Simulation summary

When Mg2S2Cl3 (space group P-1) is calculated with an optimally tuned hybrid (PBE-based), the calculated energy difference ΔEg between the smallest direct and fundamental band gaps using the optimally tuned (OT) hybrid is 0.10 eV, the tuned fraction of short-range exact exchange is 42.3 % and the Wannier function spread (tuning orbital) is 5.54 Å². When Mg3HgS4 (space group P-43m) is calculated with an optimally tuned hybrid (PBE-based, with a spin-orbit correction), the calculated energy difference ΔEg between the smallest direct and fundamental band gaps using the optimally tuned (OT) hybrid is 0.00 eV. When SrCu2O2 (space group I4_1/amd) is calculated with an optimally tuned hybrid (PBE-based, with a spin-orbit correction), the calculated energy difference ΔEg between the smallest direct and fundamental band gaps using the optimally tuned (OT) hybrid is 0.00 eV.